{"formula": "Sn2 Y3", "sg": "P4/mbm", "xc": "r2SCAN", "avg. Bader vol. (Y) [Å³]": 21.1, "avg. Bader vol. (Sn) [Å³]": 39.7}
{"formula": "SrNH", "sg": "Pnma", "case": "holes", "xc": "r2SCAN + SOC", "maximum power factor per unit relaxation time (PF/τ) for Seebeck magnitudes ≥ 100 μV/K at 300 K [×10¹⁰ W/(m K² s)]": 13}
{"formula": "Al1 In1 P1 Sb1", "sg": "R3m", "case": "in the InGaPSb lattice", "xc": "SevenNet-0 (machine-learned potential)", "lowest zone-centre optic mode frequency (negative when imaginary) [cm⁻¹]": 32.14}
{"formula": "Ba4 P4 Ti1", "sg": "P-43n", "xc": "HSE06", "theoretical band gap Eg [eV]": 1.68}
{"formula": "Ge1 Ir4 Si3 Y2", "sg": "P-4m2", "xc": "r2SCAN", "avg. Bader vol. (Y) [Å³]": 14.4, "avg. Bader vol. (Ir) [Å³]": 23.4, "avg. Bader vol. (Ge) [Å³]": 13.8, "avg. Bader vol. (Si) [Å³]": 10.7}
{"formula": "WMoSi4", "sg": "C2/m", "xc": "r2SCAN", "stiffness matrix element C46 [GPa]": 2.3}
{"formula": "Zn5S4Te", "sg": "I-4", "xc": "SevenNet-0 (machine-learned potential)", "lowest zone-centre optic mode frequency (negative when imaginary) [cm⁻¹]": 72.70}
{"formula": "As1 Li1 O5 Sn1", "sg": "C2/c", "xc": "r2SCAN", "effective electron mass at 12° to the ab-plane normal [m_0]": 0.33, "electron effective mass along a direction 12° from [100] [m_0]": 0.37, "electron m* (∥ b) [m_0]": 0.44}